formula; space group; case; method; osmium isomer shift δ_IS (rel. to Ir-189 source) [mm/s]
Bi3OsO7; P21; 189Os Mössbauer spectrum; DFT-r2SCAN; 0.18